Simulation summary

With r2SCAN, we obtain for IrAsSe (Pca21) an enthalpy of formation of -0.62 eV/atom.
With r2SCAN+rVV10, we obtain for Cs2ZnVS4 (Fddd) a largest sphere-integrated spin magnetisation of 0.88 Bohr magnetons.
With r2SCAN+rVV10, we obtain for Sr5In2P6 (Pbam) a distance between nearest phosphorus atoms of 2.27 Å, a closest In–P contact distance of 2.55 Å and a closest Sr–P contact distance of 3.08 Å.
With r2SCAN, we obtain for Np2Rh2In (P4/mbm) a bulk modulus of 105 GPa.
With r2SCAN, we obtain for MgRh3Zn2 (P-3m1) a net magnetization of 0.00 Bohr magnetons per atom.
With r2SCAN+U, we obtain for Rb4NpI7 (C2/m) a Rb 4p orbital occupancy per atom of 6.0, a centre of gravity of the occupied Rb 4p states with respect to the top of the valence band of -10.35 eV, a Np 6d orbital occupancy per atom of 1.9, a Np 5f orbital occupancy per atom of 4.2, a centre of gravity of the occupied Np 5f states with respect to the top of the valence band of -0.55 eV and an I 5p orbital occupancy per atom of 5.5.
With r2SCAN, we obtain for Lu2CoB6 (Pbam) (remark: metallic, and in good metals electrons carry most of the heat) a K/μ of 1.10, a longitudinal sound velocity of 6.95 km/s, a transverse sound velocity of 4.46 km/s, an average elastic wave velocity v_m of 4.90 km/s, a θ_D of 682 K and a lower limit of lattice thermal conductivity of 1.9 W/m-K.
With r2SCAN+U, we obtain for RbVF4 (Cmmm) a K/μ of 4.40, a longitudinal sound velocity of 4.49 km/s, a transverse sound velocity of 1.88 km/s, an average elastic wave velocity v_m of 2.12 km/s, a θ_D of 249 K and a lower limit of lattice thermal conductivity of 0.71 W/m-K.
With r2SCAN+rVV10, we obtain for C12H16Cl2N4Ni (P2_1/c) an average partial charge on nitrogen by Bader partitioning of -1.18 e, an average partial charge on hydrogen by Bader partitioning of 0.24 e, an average partial charge on nickel by Bader partitioning of 1.15 e, an average partial charge on carbon by Bader partitioning of 0.09 e and an average partial charge on chlorine by Bader partitioning of -0.72 e.
With OFR2, we obtain for LaAgGa (P6_3/mmc) (remark: doubtful: it includes the strain energy of another functional's geometry) an enthalpy of formation of -0.49 eV/atom.
Measurements on Ca2Bi2O5 (P-1) find a density of 6.468 g/cm³ (from XRD lattice parameters). With HSE06, we obtain for Ca2Bi2O5 (P-1) a calculated smallest direct band-gap energy E_g,dir of 3.94 eV, a bandgap calculated with spin–orbit coupling (SOC) of 3.83 eV, a density of 6.32 g/cc and a signed distance to the hull of all other phases (positive above) of 7 meV/atom.
With r2SCAN + spin-orbit coupling, we obtain for RbCeMnO4 (Imma) an orbital moment of Ce for a-axis magnetisation of -0.018 Bohr magnetons, a m_orb(Ce) for M ∥ b of -0.030 Bohr magnetons and a m_orb(Mn) for M ∥ b of -0.021 Bohr magnetons.
With r2SCAN, we obtain for Ca3IrGa3Ge2 (P-62m) a worst-axis resistivity scaling figure of merit ρ_0 × λ of 20.2 ×10⁻¹⁶ Ω m².
Calculations on Ni3Pd (P4/mmm) with r2SCAN yield a mean atomic volume of 11.7 Å³/atom.
With r2SCAN + spin-orbit coupling, we obtain for C10H9F3N2O (P2_1) a valence-band spin-splitting energy of 0.00 meV and a conduction-band spin splitting Δ_c of 0.00 meV.
Calculations on the Cu2HfS2Se (001) surface (C2/m) (19.9 Å thick) with r2SCAN yield a surface ionization energy of 4.64 eV.
With r2SCAN, we obtain for CdPb3Se4 (Pm-3m) a density of 7.798 g/cc, a ⟨d_NN⟩ of 3.035 Å, a lattice parameter a of 6.069 Å, a mean interatomic distance between lead and its 6 nearest neighbouring atoms of 3.035 Å and a mean interatomic distance between cadmium and its 6 nearest neighbouring atoms of 3.035 Å.
With r2SCAN, we obtain for TiNiPdIn (F-43m) a calculated energy gap of 0.00 eV.
With r2SCAN + spin-orbit coupling, we obtain for conduction-band electrons in hexagonal barium hydride a thermopower S with 1e+18 carriers/cm³ at 300 K of -504 uV/K, a thermopower S with 1e+19 carriers/cm³ at 300 K of -310 uV/K, a thermopower S with 1e+20 carriers/cm³ at 300 K of -136 uV/K and a thermopower S with 1e+21 carriers/cm³ at 300 K of -36 uV/K.
With r2SCAN+rVV10, we obtain for C8H14N18 (P2_1/c) a C 2p orbital occupancy per atom of 2.7, a centre of gravity of the occupied C 2p states with respect to the top of the valence band of -5.50 eV, a H 1s orbital occupancy per atom of 0.6, a centre of gravity of the occupied H 1s states with respect to the top of the valence band of -6.42 eV, a N 2p orbital occupancy per atom of 3.1 and a centre of gravity of the occupied N 2p states with respect to the top of the valence band of -4.40 eV.
With PBEsol, we obtain for Lu2ZnNi2 (Immm) (under uniaxial strain of -3% in the [100] direction) a mean atomic volume of 16.6 Å³/atom.
With r2SCAN, we obtain for RuRhZnSb (F-43m) a Fermi-level DOS including spin-orbit effects of 0.44 per eV per atom.
Measurements on Al (Fm-3m) find a longitudinal speed of sound of 6420 m/s (298 K, rolled), a transverse speed of sound of 3.13 km/s (at 5 MHz) and a Debye temperature of 420 K (approximate value). Calculations on aluminum with rVV10 yield a v_L of 6.67 km/s, a transverse speed of sound of 3.42 km/s and a θ_D of 448 K.
With r2SCAN, we obtain for NiGeTe (Pmn2_1) a bulk modulus of 96 GPa.
With r2SCAN+rVV10, we obtain for PrYbSe3 (Cmcm) (300 K) a frequency at 50% cumulative lattice thermal conductivity for 100 nm grains of 57 cm-1 and a frequency at 90% cumulative lattice thermal conductivity for 100 nm grains of 130 cm-1.
Calculations on LaPt3Zn2 (P6/mmm) with SevenNet-0 (machine-learned potential) yield a bulk modulus of 153 GPa.
Calculations on Fe3Ge2O8 (P21/c) with r2SCAN+U yield an energy above the convex hull of 14 meV/atom and a density of 5.03 g/cc.
Calculations on PbGe4SeTe4 (I4/mmm) with PET-MAD-S 1.6 (machine-learned potential) (remark: without LO-TO splitting) yield a highest-frequency Γ mode without LO–TO splitting of 144 cm-1.
Calculations on CrMoAs2 (Pmc2_1) (12 GPa) with HSE06 yield a mean atomic volume of 13.9 Å³/atom.
Calculations on C10H8I3N2Sb (P-1) with r2SCAN + spin-orbit coupling yield a band gap E_g including spin-orbit coupling (r2SCAN) of 1.59 eV.
With HSE06, we obtain for TaNiPd (Pmmn) a N(E) within ~0.4 eV of E_F of 0.312 states/eV per atom.
Calculations on TlSrUCl6 (P-31c) with r2SCAN+U yield a mean atomic volume of 35.3 Å³/atom.